First-principles data

- ZrPt$_7$ (Fm-3m): HSE12+SOC conventional cell volume 499.7 Å³, number of formula units Z 4
- ZnNi$_3$O$_4$ (R3m): r2SCAN+U cell volume (hexagonal axes) 235.4 Å³, number of formula units Z 3